Calculated properties

crystal  space group  theory  remark  Curie Weiss temperature [K]  experiment
AgZnFeF6  P-31c  r²SCAN+U  -  -7.9  -
GdNaP$_2$S$_6$  P$\bar{1}$  DFT (r2SCAN)  -  1.3  -
GdBO3  C2/c  DFT (r2SCAN)  -  -9.0  -
pyrochlore Ir$_2$O$_7$Y$_2$  -  DFT (r2SCAN)  -  222  Curie-Weiss temperature -138 K (pyrochlore)
RbGdSe$_2$ (rubidium gadolinium selenide)  R$\bar{3}$m  r²SCAN+rVV10  -  -11  -
BiMn$_2$O$_{12}$Sr$_3$Ti$_2$  C2/m  r²SCAN+U  -  801  -
KHgRuBr$_6$ (potassium mercury ruthenium bromide)  P312  r²SCAN+rVV10  -  -15  -
Cr-Mn-Ru compound CrMnRu$_2$  Amm2  DFT (r2SCAN)  -  -1660  -
RbNb$_3$VCl$_{11}$ (rubidium niobium vanadium chloride)  Pnma  r²SCAN+U  -  6.4  -
K$_3$Mg$_2$CoF$_9$ (potassium magnesium cobalt fluoride)  P$\bar{3}$m1  r²SCAN+U  -  -1.7  -
Gd$_2$Ti$_2$O$_7$ (gadolinium titanium oxide)  Fd$\bar{3}$m  DFT (r2SCAN)  -  -18  Curie-Weiss temperature -9.9 K
Ca$_2$TaMoO$_6$ (calcium tantalum molybdenum oxide)  P2$_1$/c  r²SCAN+U  -  -92  -
Rb$_3$LiCo$_2$Br$_8$ (rubidium lithium cobalt bromide)  P$\bar{3}$m1  r²SCAN+U+rVV10  -  -18  -
AcSnRuO6  P-31c  DFT (r2SCAN)  -  -110  -
Cr$_2$IrB$_2$ (chromium iridium boride)  Immm  DFT (r2SCAN)  -  -872  -
Hf-V-Ga compound HfV$_6$Ga$_6$  Immm  DFT (r2SCAN)  -  -223  -
Ag$_4$NiF$_6$ (silver nickel fluoride)  P4/mnc  r²SCAN+U  -  -0.92  -
TiV2  I4/mmm  DFT (r2SCAN)  With all its spins parallel, the crystal lies 99 meV per spin above this order in r2SCAN, which is far less than in the model. So its spins don't follow the model, and none of these values can be relied on  -1130  -
Bi$_3$RuO$_7$ (bismuth ruthenium oxide)  C222$_1$  DFT (r2SCAN)  -  -473  -
Ag2ReCl6  R-3  r²SCAN+rVV10  -  -123  -
Ca$_3$VBr$_8$ (calcium vanadium bromide)  R$\bar{3}$m  r²SCAN+U+rVV10  -  -2.8  -